KGeSb (R3m) by PET-OMat-S (machine-learned potential) → lowest optical phonon at the zone centre (negative if imaginary) 78.85 cm⁻¹
AsBa$_{12}$Pt$_5$ (C2/m) by r2SCAN+rVV10 → states at the Fermi level per eV per atom of its element (Ba 5d) 0.65, states at the Fermi level per eV per atom of its element (Pt 5d) 0.039, states at the Fermi level per eV per atom of its element (As 4s) 0.023, states at the Fermi level per eV per atom of its element (As 4p) 0.65
FO$_3$V$_2$ (C2) by r2SCAN+U → volume 10.5 Å³ per atom
Re3As7 (Im-3m) by r2SCAN meta-GGA (remark: metallic, and in good metals electrons carry most of the heat) → electronic thermal conductivity by Wiedemann Franz at 300 K 1.7 W/(m K), bulk over shear modulus 1.93, longitudinal sound speed 5.25 km/s, transverse sound speed 2.91 km/s, mean sound speed 3.24 km/s, Debye temperature 375 K, minimum lattice thermal conductivity 0.93 W/(m K)
glassy HfO$_2$-SiO$_2$ (molar ratio 78:22) by r2SCAN+rVV10 (remark: a learned potential made the glass; this method failed its lab check; its conductivities tend to be low) → Allen-Feldman thermal conductivity (100 K) 0.355 W/(m K), Allen-Feldman thermal conductivity (150 K) 0.483 W/(m K), Allen-Feldman thermal conductivity (200 K) 0.580 W/(m K), Allen-Feldman thermal conductivity (250 K) 0.652 W/(m K), Allen-Feldman thermal conductivity (400 K) 0.772 W/(m K), Allen-Feldman thermal conductivity (500 K) 0.810 W/(m K)
FFeO$_4$P (C2/c) by r2SCAN+U → largest spin moment within a sphere 3.86 μB, best other order less best altermagnet -82 meV per magnetic atom
Ruddlesden–Popper Ba$_3$O$_7$Sn$_2$, native Sn interstitial ($\mathrm{Sn_{i}}$) by r2SCAN with HSE06 band edges (remark: further charges may be stable) → zero phonon line (hole capture at charge +2) 1.85 eV, relaxation energy (hole capture at charge +2) 1.04 eV, mean phonon energy (hole capture at charge +2) 42 meV, lower bound on the Huang Rhys factor (hole capture at charge +2) 24.7, emission peak if radiative (hole capture at charge +2) 0.81 eV
Ag$_2$GeLaSi (I4mm) by r2SCAN meta-GGA → permittivity at 633 nm (ε1) 4.3, permittivity at 633 nm (ε2) 14
InLa$_3$Mg$_2$ (C2/m), Ge incorporated on the In sublattice ($\mathrm{Ge_{In}}$), substitution level 1/4 by DFT-LDA → density of states within about 0.4 eV of the Fermi level 0.925 states/eV per atom
Sc$_4$SeTe$_5$ (C2/m) by r2SCAN+rVV10 → resistivity times mean free path along worst axis 124 ×10⁻¹⁶ Ω m²
scheelite-type BaWO4 (I41/a), at 600 K by r2SCAN meta-GGA → cubic forces at classical thermal displacements percent of harmonic 21, four phonon percent of heat carrying phonons scattering 17, tunnelling percent of conductivity 23
Al$_2$GeMgSe$_2$ (I$\bar{4}$m2) by HSE06 hybrid DFT → calculated band gap 1.45 eV
AsPt$_2$Te (R3m) by r2SCAN+rVV10 → states at the Fermi level per eV per atom of its element (Pt 5d) 0.22, states at the Fermi level per eV per atom of its element (As 4s) 0.029, states at the Fermi level per eV per atom of its element (As 4p) 0.43, states at the Fermi level per eV per atom of its element (Te 5s) 0.017, states at the Fermi level per eV per atom of its element (Te 5p) 0.47
CrNa$_2$Se$_4$V (P2/m) by r2SCAN meta-GGA → volume 20.9 Å³ per atom
glassy Se$_{95}$In$_5$ by r2SCAN+rVV10 (remark: a learned potential made the glass; this method failed its lab check; its conductivities tend to be low) → Allen-Feldman thermal conductivity (100 K) 0.122 W/(m K), Allen-Feldman thermal conductivity (150 K) 0.128 W/(m K), Allen-Feldman thermal conductivity (200 K) 0.130 W/(m K), Allen-Feldman thermal conductivity (250 K) 0.131 W/(m K), Allen-Feldman thermal conductivity (400 K) 0.132 W/(m K), Allen-Feldman thermal conductivity (500 K) 0.133 W/(m K)
Ba$_4$ClSbTe$_2$ (I4/mmm) by mBEEF → hole mass (harmonic mean over directions) 0.479 m_e
Ag$_5$BaLa$_4$ (P4/mmm) by r2SCAN meta-GGA → bulk modulus 47 GPa
CaCo$_2$SbSi (I4mm), (001) biaxial strain, ε$_∥$ = +2.4%, ε$_⊥$ = 0 by rMS-RPBEl → density of states within about 0.2 eV of the Fermi level 0.665 states/eV per atom
Ag2InGaO4 (P-3m1), Ag on In's site by r2SCAN with HSE06 band edges → transition level above valence band (+2/+1) 0.33 eV, transition level below conduction band (+2/+1) 1.42 eV, transition level above valence band (+1/0) 0.64 eV, transition level below conduction band (+1/0) 1.11 eV, transition level above valence band (0/-1) 1.53 eV, transition level below conduction band (0/-1) 0.22 eV
PuRbTe$_2$ (R$\bar{3}$m) by r2SCAN+rVV10 → hole mass (in the ab plane) 0.25 m_e, hole mass (along c) 2.5 m_e
PtO2 (Pa-3), -2.4% biaxial strain in the (111) plane by mBEEF → volume 9.5 Å³ per atom
Ni$_4$ScSi$_2$ (P4$_2$/mnm) by r2SCAN meta-GGA → resistivity times mean free path along worst axis 14.7 ×10⁻¹⁶ Ω m²
PtGaSi (F-43m) by GGA-PBEsol (remark: doubtful: two programs disagree under PBEsol) → resistivity at 300 K 14.5 μΩ cm
CO$_7$SiY$_2$ (P$\bar{1}$) by r2SCAN shifted to the HSE06 gap → refractive index at long wavelengths 1.77, electronic permittivity 3.14, refractive index at 589 nm 1.79, birefringence at long wavelengths 0.082, birefringence at 589 nm 0.086, Abbe number 63 [expt.: refractive index 1.824 (iimoriite, at 589 nm, triclinic mineral)]